{"compound": "LaZnAs2(100) slab", "space_group": "P4/nmm", "system": "4.1 Å thick layer", "method": "hybrid DFT (HSE06)", "remark": "doubtful", "D(E) averaged from about 0.2 eV below to about 0.2 eV above EF [states/eV per atom]": 0.397}
{"compound": "CoPt3", "space_group": "Pm-3m", "system": "(111) surface, 11.1 Å film", "method": "hybrid DFT (HSE06)", "D(E) averaged from about 0.2 eV below to about 0.2 eV above EF [states/eV per atom]": 0.556, "spin polarisation in the vicinity of the Fermi level [%]": -7.23, "largest local magnetic moment (spin contribution) [μB]": 2.542}
{"compound": "La4Au3Zn", "space_group": "P4/mmm", "system": "at 8 GPa", "method": "r2SCAN+SOC", "D(E) averaged from about 0.2 eV below to about 0.2 eV above EF [states/eV per atom]": 0.772}
{"compound": "ZrCuGa", "space_group": "F-43m", "method": "hybrid DFT (HSE06)", "D(E) averaged from about 0.2 eV below to about 0.2 eV above EF [states/eV per atom]": 0.073}
{"compound": "USi3", "space_group": "Pm-3m", "system": "biaxially strained by +0.5% in the (001) plane", "method": "OFR2", "D(E) averaged from about 0.2 eV below to about 0.2 eV above EF [states/eV per atom]": 0.748, "average Fermi velocity [10⁵ m/s]": 4.296, "energy difference ΔE with respect to the unstrained lattice [meV per atom]": 0.401, "average in-plane stress (σxx + σyy)/2 (tensile > 0) [GPa]": 1.353}
{"compound": "InAl3N2As2", "space_group": "P3m1", "method": "hybrid DFT (HSE06)", "D(E) averaged from about 0.2 eV below to about 0.2 eV above EF [states/eV per atom]": 0.037, "polycrystalline shear modulus in the Voigt-Reuss-Hill approximation [GPa]": 44.62, "Hill-averaged Young's modulus [GPa]": 117.1, "C11 [GPa]": 155.9, "C12 [GPa]": 79.55, "C13 [GPa]": 64.39}
{"compound": "Nb4InC2P(11-20) slab", "space_group": "P-6m2", "system": "8.0 Å thick layer", "method": "hybrid DFT (HSE06)", "D(E) averaged from about 0.2 eV below to about 0.2 eV above EF [states/eV per atom]": 0.449}
{"compound": "Ta2NbRu", "space_group": "Fm-3m", "method": "hybrid DFT (HSE06)", "D(E) averaged from about 0.2 eV below to about 0.2 eV above EF [states/eV per atom]": 0.550, "average Fermi velocity [10⁵ m/s]": 5.275}
{"compound": "Zr3Rh2Ga4", "space_group": "P-6", "system": "at 16 GPa", "method": "DFT (r2SCAN)", "D(E) averaged from about 0.2 eV below to about 0.2 eV above EF [states/eV per atom]": 0.276}
{"compound": "Ti5As2S(100) slab", "space_group": "Pbam", "system": "10.2 Å thick layer", "method": "DFT (r2SCAN)", "D(E) averaged from about 0.2 eV below to about 0.2 eV above EF [states/eV per atom]": 0.875}
{"compound": "BaCaCdAg", "space_group": "Amm2", "method": "hybrid DFT (HSE06)", "D(E) averaged from about 0.2 eV below to about 0.2 eV above EF [states/eV per atom]": 0.629, "average Fermi velocity [10⁵ m/s]": 4.559}
{"compound": "Ti2VAlN2", "space_group": "Imm2", "method": "DFT-PBEsol", "remark": "doubtful: the average over energy may be far from the value at the Fermi level itself, and can even change the other way", "D(E) averaged from about 0.2 eV below to about 0.2 eV above EF [states/eV per atom]": 0.615}
{"compound": "YPd2Ge2", "space_group": "I4/mmm", "system": "+0.5% uniaxial strain parallel to [100]", "method": "DFT (r2SCAN)", "D(E) averaged from about 0.2 eV below to about 0.2 eV above EF [states/eV per atom]": 0.471, "energy difference ΔE with respect to the unstrained lattice [meV per atom]": 0.095, "applied uniaxial stress (σ > 0 for tension) [GPa]": 0.568}
{"compound": "Zr2AgCu", "space_group": "P4mm", "method": "DFT (r2SCAN)", "D(E) averaged from about 0.2 eV below to about 0.2 eV above EF [states/eV per atom]": 0.556, "average Fermi velocity [10⁵ m/s]": 4.856, "intraband plasma frequency ωp (isotropic average) [eV]": 4.606, "ħω_p,ab [eV]": 4.780, "c-axis Drude plasma frequency [eV]": 4.236, "⟨ρλ⟩ (orientational average) [10⁻¹⁶ Ω m²]": 12.40}
{"compound": "V4InGaC2(11-20) slab", "space_group": "P-6m2", "system": "7.4 Å thick layer", "method": "DFT-PBEsol", "D(E) averaged from about 0.2 eV below to about 0.2 eV above EF [states/eV per atom]": 0.828}